Simulation summary

DFT (r2SCAN) predicts that half-Heusler IrHfSb has a thermal pressure coefficient at 300 K (r2SCAN) of 3.19 MPa/K and an absolute value of the r²SCAN mean coefficient of linear thermal expansion (CLTE) at 300 K of 6.3 10⁻⁶/K. DFT (r2SCAN) gives Ge₂SiC (P-4m2, #115) (under biaxial strain of -3% in the (001) plane) an average volume per atom of 15.7 A^3/atom. DFT (PBEsol) gives Al2PAs (P-4m2) a unit-cell parameter a of 3.943 Å, a unit-cell parameter c of 11.14 Å, a crystallographic density Dx of 3.064 g/cc and an average nearest-neighbor distance ⟨dNN⟩ of 2.407 Å. r²SCAN+rVV10 gives ScBN2 (Aem2) (on the lattice of GaBN2) a calculated E_gap of 1.31 eV. DFT (PBE) gives ZrGeSi₂O₈ (P3, #143) (under 8 GPa) an average volume per atom of 16.0 A^3/atom. rev-vdW-DF2 gives TaO₃CN (Pc, #7) an average volume per atom of 15.0 A^3/atom. hybrid DFT (HSE06) gives MgBr2 (Fd-3m) a calculated E_gap of 5.63 eV. Measurements on MgBr2 (P-3m1) find a band gap of 8.2 eV. GW (G₀W₀@PBE) predicts that sphalerite ZnSe ([111] axis strained uniaxially by +2%) has a calculated E_gap of 2.27 eV. Measurements on unstrained ZnSe (zincblende, F-43m) find a band gap of 2.67 eV. DFT (PBEsol) predicts that Al₃W₂ (I4/mmm, #139) has a lowest optical-branch frequency at the BZ center (negative for an imaginary mode) of 111.2 cm⁻¹. DFT (r2SCAN) gives SnGeO₃ (R-3, #148) a crystallographic density Dx of 5.15 g/cc, a formation energy ΔEcp relative to the most competing phases of 1 meV/atom and an E_coh of 4.80 eV atom⁻¹. DFT (PBEsol) gives the neutral germanium vacancy (VGe) in ilmenite-type MnGeO₃ (R-3, #148) (40-atom supercell) a cell spin magnetic moment of 2 μB and a highest spin magnetic moment among all atomic sites of 4.375 μB. DFT (r2SCAN) gives SrTiF5 (P21/c) (remark: the magnetic order is undecided) a net spin moment of 0.14 Bohr magnetons per atom. DFT (PBEsol) predicts that AlTi₂B₂ (P-6m2, #187) has a PBEsol (∂P/∂T)_V at 300 K of 3.10 MPa/K. DFT (PBE) gives Pt₃Ca₆Ge (P6₃mc, #186) a net spin moment of 0.00 Bohr magnetons per atom. DFT (r2SCAN) predicts that PbPtGd (P-62m, #189) has an energy released on N₂ uptake of 2.95 eV per molecule and a first-step N₂ uptake by mass of 1.6 %. PET-OMat-S (machine-learned potential) predicts that GaAuLa (P6₃/mmc, #194) has a lowest optical-branch frequency at the BZ center (negative for an imaginary mode) of 14.12 cm⁻¹.